r²SCAN run on NbVNi [Amm2, #38] finished: mean Bader basin volume (Nb) = 15.6 Å³, mean Bader basin volume (V) = 11.9 Å³, mean Bader basin volume (Ni) = 14.0 Å³
r²SCAN+U run on U3O8 [Cmmm] finished: mean Bader basin volume (U) = 14.9 Å³, mean Bader basin volume (O) = 15.5 Å³
r²SCAN+rVV10 run on PtTe2Se2 [C2/m, #12] finished: mean Bader basin volume (Pt) = 20.6 Å³, mean Bader basin volume (Te) = 28.9 Å³, mean Bader basin volume (Se) = 29.8 Å³
r²SCAN+rVV10 run on Ba2InTeS5 [Cmc21, #36] finished: mean Bader basin volume (Ba) = 26.4 Å³, mean Bader basin volume (In) = 18.3 Å³, mean Bader basin volume (Te) = 23.8 Å³, mean Bader basin volume (S) = 29.9 Å³
r²SCAN run on La2Au4ZnSi3 [P-4m2] finished: mean Bader basin volume (La) = 21.4 Å³, mean Bader basin volume (Au) = 23.6 Å³, mean Bader basin volume (Zn) = 13.8 Å³, mean Bader basin volume (Si) = 15.6 Å³
r²SCAN run on TiTa14W [Cmmm, #65] finished: mean Bader basin volume (Ti) = 10.9 Å³, mean Bader basin volume (Ta) = 18.1 Å³, mean Bader basin volume (W) = 21.2 Å³
r²SCAN+rVV10 run on Ba4AuGa [P4/mmm] finished: mean Bader basin volume (Ba) = 41.1 Å³, mean Bader basin volume (Au) = 43.6 Å³, mean Bader basin volume (Ga) = 44.2 Å³
r²SCAN run on Cd2ZnS3 [Imm2, #44] finished: mean Bader basin volume (Cd) = 20.3 Å³, mean Bader basin volume (Zn) = 13.6 Å³, mean Bader basin volume (S) = 28.5 Å³
r²SCAN run on AmReH9 [P63/mmc, #194] finished: mean Bader basin volume (Am) = 21.4 Å³, mean Bader basin volume (Re) = 13.2 Å³, mean Bader basin volume (H) = 6.6 Å³
r²SCAN run on FeB4 [P63/mmc] finished: mean Bader basin volume (Fe) = 9.2 Å³, mean Bader basin volume (B) = 6.6 Å³
r²SCAN+rVV10 run on Cs2Cu2MgBr6 [C2/m, #12] finished: mean Bader basin volume (Cs) = 38.0 Å³, mean Bader basin volume (Cu) = 15.3 Å³, mean Bader basin volume (Mg) = 6.0 Å³, mean Bader basin volume (Br) = 36.3 Å³
r²SCAN run on terbium oxytelluride [I4/mmm, #139] finished: mean Bader basin volume (Tb) = 15.4 Å³, mean Bader basin volume (O) = 12.8 Å³, mean Bader basin volume (Te) = 40.4 Å³